Formula & Symmetry & Theory & Result \\
\hline
Ga4MgSr & P-6m2, No. 187 & AM05 & unit cell volume (6 atoms) 123.7 Å³ \\
Ga2In2Sb3As & Pm, No. 6 & r2SCAN meta-GGA & unit cell volume (8 atoms) 243.0 Å³; volume per atom 30.38 Å³ \\
1T-PtSe2 & P-3m1 & rev-vdW-DF2 & unit cell volume 61.75 Å³; number of formula units Z 1 \\
Zn5Ge & C2/m & PET-OMat-S (machine-learned potential) & unit-cell volume 192.6 Å³; number of atoms in the cell 12 \\
ZnMg3O4 & Pm-3m, No. 221 & DFT (PBEsol) & unit cell volume 75.58 Å³; number of formula units Z 1 \\
Sb3ScSe2S2Te2 & Cm, No. 8 & PET-OMat-S+D3(BJ) (machine-learned potential) & cell volume V (20 atoms) 525.8 Å³ \\
Li4OI2 & I4/mmm & AM05 & cell volume (14 atoms) 260.6 Å³ \\
HfZrN2 & Pmmn & vdW-DF-C09 & conventional cell volume 93.74 Å³; number of formula units Z 2 \\
Zr6AlCaN8 & R3m, No. 160 & r2SCAN meta-GGA & cell volume V (hexagonal axes, Z = 6) 1169 Å³ \\
ThNa2Br6 & P-31m, No. 162 & HSE06+D3(BJ) & conventional cell volume (Z = 1) 282.9 Å³ \\
GaZnIr & P-62m, No. 189 & DFT (PBEsol) & unit cell volume 129.3 Å³; number of formula units Z 3 \\
TaMoS3Te & P3m1 & DFT-LDA & conventional cell volume (6 atoms) 114.2 Å³ \\
C6H4Br2S & P21/c, No. 14 & r2SCAN+rVV10 & unit cell volume 724.9 Å³; number of formula units Z 4; volume per atom 13.94 Å³ \\
CuOCl & Pmmn, No. 59 & HSE06+D3 & volume of the conventional unit cell 89.58 Å³; number of formula units Z 2; volume per atom 14.93 Å³ \\
Sn4Ag3 & P-3m1, No. 164 & r2SCAN meta-GGA & unit cell volume 167.6 Å³; number of formula units Z 1 \\
MoCrO6 & P4mm, No. 99 & MACE-MPA-0 (machine-learned potential) & unit-cell volume (8 atoms) 131.6 Å³; volume per atom 16.45 Å³ \\